Computed values

Crystal & Space group & Case & Functional & Remark & Result \\
\hline
Ba$_2$AlH$_7$ & C2/c, #15 & conduction-band electrons & HSE06 + SOC & - & thermopower at 300 K for a doping level of 1e+18 cm⁻³ -609 μV/K; thermopower at 300 K for a doping level of 1e+19 cm⁻³ -411 μV/K; thermopower at 300 K for a doping level of 1e+20 cm⁻³ -219 μV/K; thermopower at 300 K for a doping level of 1e+21 cm⁻³ -63 μV/K \\
Ta$_3$Ga$_2$ & P4/mbm, #127 & - & r2SCAN & - & ⟨ε$_2$^inter⟩ (800–2500 nm) 32 \\
α-LiAlSi$_2$O$_6$ & - & Li-site vacancy & r²SCAN with HSE06 band edges & further charges may be stable & number of unpaired spins in charge state 0 1; number of unpaired spins in charge state -1 0.00 \\
LaCu$_2$Al$_4$Si & Pmm2, #25 & - & r2SCAN & - & ρλ product along the least favorable axis 79.7 ×10⁻¹⁶ Ω m² \\
cadmium germanium nitride & I$\bar{4}$2d, #122 & substitutional Al on the Ge site & r²SCAN with HSE06 band edges & further charges may be stable & number of unpaired spins in charge state 0 1; number of unpaired spins in charge state -1 0.00 \\
NbNi6Cu & P-6m2 & - & r2SCAN & - & magnitude of e²qQ/h at the Cu site 5.59 MHz; highest Cu NQR frequency 2.80 MHz \\
BaCu$_3$Sn$_4$O$_{12}$ & Im$\bar{3}$, #204 & - & r²SCAN+U & - & B$_0$ 194 GPa \\
Sn$_6$SiC & P3m1, #156 & - & PBEsol+SOC & - & density of electronic states g(E) within roughly 0.2 eV on either side of the Fermi level 0.280 states/eV per atom \\
Cu2MgSnSe4 & I-4 & self-trapped hole & r2SCAN & no self-trapped carrier was found & trapping energy 0.00 eV \\
CaPd$_4$Bi$_{12}$ & Im$\bar{3}$, #204 & - & r²SCAN+rVV10 & metallic, and in good metals electrons carry most of the heat & K/G 4.11; longitudinal sound velocity v$_L$ 3.02 km/s; sound velocity v$_T$ (shear mode) 1.30 km/s; average sound speed v$_{avg}$ 1.46 km/s; T$_D$ 143 K; minimum lattice contribution to the thermal conductivity 0.34 W/(m·K) \\
C$_{11}$H$_{10}$Cu$_2$I$_2$N$_2$S & P$\bar{1}$, #2 & H-site vacancy, 2i position, fractional coordinates 0.02, 0.3, 0.03 & r²SCAN+rVV10 with HSE06 band edges & further charges may be stable & (-/0) charge transition level above the VBM 1.30 eV; (-/0) charge transition level below the CBM 1.47 eV \\
Sr$_2$As$_6$O$_{11}$ & P1, #1 & - & r2SCAN & - & computed minimum direct band gap 3.71 eV \\
ordered AlSb$_{0.25}$As$_{0.75}$ & P$\bar{4}$3m, #215 & - & r²SCAN+rVV10 & - & one-dimensional rms displacement of Al atoms at 0 K 0.052 Å; one-dimensional rms displacement of Sb atoms at 0 K 0.038 Å; one-dimensional rms displacement of As atoms at 0 K 0.042 Å \\
Na$_5$H$_4$F & R$\bar{3}$m, #166 & under biaxial strain of +0.5% in the (0001) plane & HSE06 & - & out-of-plane strain ε$_⊥$ for the (0001) orientation -0.175 % \\
amorphous HfSiO$_4$/Os$_3$Sr interface & - & - & r²SCAN with HSE06 band edges & a learned potential made the glass; doubtful & p-type SBH 5.145 eV \\
Hf$_2$Zr$_5$B$_4$N$_4$ & R3m, #160 & (10$\bar{1}$1) face & r2SCAN & - & specific surface energy 2.57 J m-2 \\